Computed values

Q: What does r²SCAN+rVV10 give for monoclinic Cs3AcU2Se6 (space group C2/m, No. 12)?
A: The unit cell volume (24 atoms) is 852.5 Å³.

Task: estimate the MACE-MPA-0 (machine-learned potential) result for cubic HfV (space group Pm-3m, No. 221) (remark: not the ground state).
Answer: unit cell volume 36.29 Å³, number of formula units Z 1 and volume per atom 18.14 Å³

Q: What does DFT (r2SCAN) give for NaGe (space group I41/a)?
A: The conventional cell volume is 696.3 Å³ and the number of formula units Z is 16.

Task: estimate the DFT (PBEsol) result for monoclinic HfGe3O8 (space group P2, No. 3).
Answer: conventional cell volume (12 atoms) 119.8 Å³

Q: What does DFT (PBEsol) give for hexagonal Ti4ZnInN2 (space group P-6m2, No. 187)?
A: The volume of the unit cell (Z = 1) is 107.1 Å³.

Q: What does DFT (PBEsol) give for HfSn3Ge2Si2O16 (space group C2)?
A: The volume of the unit cell (48 atoms) is 482.4 Å³.

Q: What does DFT (r2SCAN) give for triclinic Zr15GeO32 (space group P1, No. 1)?
A: The cell volume (48 atoms) is 563.0 Å³.

Q: What does SevenNet-l3i5 (machine-learned potential) give for rhombohedral GaF3 (space group R-3c, No. 167)?
A: The unit cell volume (hexagonal axes) is 299.0 Å³, the number of atoms in the cell is 24 and the volume per atom is 12.46 Å³.

Q: What does DFT (PBEsol) give for orthorhombic La2Cu3Ge (space group Pmm2, No. 25)?
A: The unit cell volume is 124.5 Å³, the number of atoms in the cell is 6 and the volume per atom is 20.75 Å³.

Task: estimate the DFT (PBE) result for rhombohedral TiTaC2 (space group R-3m, No. 166).
Answer: unit-cell volume (hexagonal axes) 128.8 Å³, number of atoms in the cell 12 and volume per atom 10.73 Å³

Task: estimate the GFN1-xTB (tight binding) result for cubic Cu3AgI4 (space group P-43m, No. 215).
Answer: volume of the unit cell 249.0 Å³ and number of formula units Z 1

Task: estimate the DFT (PBEsol) result for orthorhombic perovskite TbCoO3.
Answer: volume of the unit cell 203.2 Å³ and number of formula units Z 4

Q: What does WC give for tetragonal Ag5InSb (space group P4/mmm, No. 123)?
A: The unit-cell volume (7 atoms) is 140.6 Å³.

Q: What does DFT (r2SCAN) give for orthorhombic Ca3Y3Si4 (space group Amm2, No. 38)?
A: The volume of the conventional unit cell (Z = 2) is 493.0 Å³ and the volume per atom is 24.65 Å³.

Task: estimate the DFT (PBEsol) result for monoclinic MnFeGaAs (space group P21, No. 4).
Answer: conventional cell volume 100.8 Å³, number of atoms in the cell 8 and volume per atom 12.60 Å³

Q: What does Stillinger-Weber (force field) give for monoclinic Cd2ZnS2Te (space group Cm, No. 8)?
A: The unit cell volume is 308.8 Å³, the number of formula units Z is 2 and the volume per atom is 25.73 Å³.

Task: estimate the DFT (PBEsol) result for cubic SrF2.
Answer: unit cell volume 190.9 Å³ and number of formula units Z 4

Q: What does DFT (LDA) give for zincblende InAs (space group F-43m, No. 216)?
A: The volume of the unit cell (8 atoms) is 218.1 Å³.

Q: What does DFT (PBEsol) give for lithium niobate-type FeTiO3?
A: The volume of the unit cell (hexagonal axes) is 299.9 Å³ and the number of atoms in the cell is 30.

Task: estimate the rev-vdW-DF2 result for hexagonal NbMoS2Se2 (space group P-6m2, No. 187).
Answer: cell volume 118.7 Å³ and number of formula units Z 1

Task: estimate the DFT (r2SCAN) result for B6AlP5As2 (space group R3m).
Answer: volume of the conventional unit cell (hexagonal axes) 554.6 Å³ and number of atoms in the cell 42

Task: estimate the DFT (PBEsol) result for SrPtAs2 (space group P2/m).
Answer: cell volume (4 atoms) 91.52 Å³

Q: What does DFT (PBEsol) give for monoclinic NaAgLi2ZrO4 (space group Cm, No. 8)?
A: The unit cell volume (Z = 2) is 218.1 Å³.

Q: What does DFT (PBEsol) give for tetragonal Mg4PdSn (space group I422, No. 97)?
A: The unit-cell volume is 250.8 Å³ and the number of formula units Z is 2.

Q: What does DFT (PBEsol) give for rhombohedral TaIrCoAl (space group R3m, No. 160)?
A: The unit cell volume (hexagonal axes) is 168.6 Å³ and the number of formula units Z is 3.

Task: estimate the DFT (PBEsol) result for orthorhombic CsSmGeSe4 (space group P212121, No. 19).
Answer: unit cell volume 861.8 Å³, number of atoms in the cell 28 and volume per atom 30.78 Å³

Task: estimate the r²SCAN+rVV10 result for monoclinic LaSbS3 (space group P21/c, No. 14).
Answer: cell volume V (Z = 4) 513.8 Å³

Task: estimate the DFT (LDA) result for monoclinic Sc2GaAlO6 (space group Cm, No. 8).
Answer: unit cell volume 203.4 Å³ and number of formula units Z 2

Task: estimate the r²SCAN+U result for CaAgCoF6 (space group P21/c).
Answer: volume of the conventional unit cell 488.2 Å³ and number of formula units Z 4

Q: What does DFT (PBEsol) give for tetragonal In4NPAs2 (space group P-4m2, No. 115)?
A: The volume of the unit cell is 190.3 Å³ and the number of formula units Z is 1.

Q: What does hybrid DFT (HSE06) give for tetragonal LiZn2GaSe4 (space group I-42m, No. 121)?
A: The unit-cell volume is 370.2 Å³ and the number of formula units Z is 2.

Task: estimate the PET-MAD-S 1.6 (machine-learned potential) result for tetragonal SrPt3P (space group P4mm, No. 99).
Answer: cell volume V (Z = 1) 91.60 Å³ and volume per atom 18.32 Å³